First-principles data

* Ni7Zn3 in C2/m: PBEsol+DMFT γ 57.96 mJ/(mol K²)